Computed values

Dy3Ag4Sn4 intermetallic (space group Immm, No. 71), 119Sn Mössbauer spectrum by r2SCAN meta-GGA → average isomer shift relative to CaSnO3 or SnO2 1.71 mm/s
PaSn4S7 (protactinium tin sulfide) (space group Cm, No. 8), 119Sn Mössbauer spectrum by r2SCAN+rVV10 → average isomer shift relative to CaSnO3 or SnO2 3.32 mm/s
Ca2Pt4Sn3Bi intermetallic (space group P-4m2, No. 115), 119Sn Mössbauer spectrum by r2SCAN meta-GGA → average isomer shift relative to CaSnO3 or SnO2 1.71 mm/s
La2MgNi4Sn3 intermetallic (space group P-4m2, No. 115), 119Sn Mössbauer spectrum by r2SCAN meta-GGA → average isomer shift relative to CaSnO3 or SnO2 1.66 mm/s
Ca2Pd4Sn3Ge (calcium palladium tin germanide) (space group P-4m2, No. 115), 119Sn Mössbauer spectrum by r2SCAN meta-GGA → average isomer shift relative to CaSnO3 or SnO2 1.81 mm/s
HfRh2Sn2 (space group Pmmn), 119Sn Mössbauer spectrum by r2SCAN meta-GGA → average isomer shift relative to CaSnO3 or SnO2 1.64 mm/s
Co2RhSn3 intermetallic (space group Cmmm, No. 65), 119Sn Mössbauer spectrum by r2SCAN meta-GGA → average isomer shift relative to CaSnO3 or SnO2 1.77 mm/s
CaAgSn3 (space group Cmmm), 119Sn Mössbauer spectrum by r2SCAN meta-GGA → average isomer shift relative to CaSnO3 or SnO2 2.12 mm/s
Sr2Rh3CuSn4 (space group P-4m2), 119Sn Mössbauer spectrum by r2SCAN meta-GGA → average isomer shift relative to CaSnO3 or SnO2 1.76 mm/s